BiCoCa₂O₆ (space group C2/m, monoclinic) | DFT-LDA | unit cell volume: 234.8 Å³ | number of formula units Z: 2
InAl₅As₄Bi₂ (space group P3m1, trigonal) | PET-OMAD-S (machine-learned potential) | unit cell volume: 315.8 Å³ | number of atoms in the cell: 12
MgS₂ (space group R3̄m, rhombohedral) | WC | unit cell volume (hexagonal axes): 182.9 Å³ | number of formula units Z: 3 | volume per atom: 20.32 Å³
MnCaO₂ (space group I4̄2d, tetragonal) | r2SCAN meta-GGA | unit cell volume (16 atoms): 238.1 Å³
BaSeO₃ (barium selenite) (space group P2₁/m, monoclinic) | DFT (PBE) | unit cell volume (10 atoms): 182.1 Å³
CuHf₆As₂ (space group P6̄2m, hexagonal) | DFT (PBEsol) | unit cell volume: 166.6 Å³ | number of atoms in the cell: 9
Tl2S3 (space group P63mc) | optB86b-vdW | unit cell volume (10 atoms): 235.1 Å³
MgPt5P (space group P4/mmm) | HSE06 hybrid DFT | unit cell volume: 105.5 Å³ | number of formula units Z: 1 | volume per atom: 15.08 Å³